DFT results

With PBE0, we obtain for C on Al's site next to Mg on Al's site in alpha-Al2O3 in R-3c (remark: C_Al–Mg_Al(-4) has rearranged away from the named sites; the host may rearrange around C_Al–Mg_Al(-4); C_Al–Mg_Al(-4) may not be converged; the host may rearrange around C_Al(-3)) a binding energy of the complex for ($\mathrm{C_{Al}}$-$\mathrm{Mg_{Al}}$)$^{4-}$ formed from $\mathrm{C_{Al}}^{3-}$ + $\mathrm{Mg_{Al}}^{-}$ (positive means attraction) of -0.78 eV.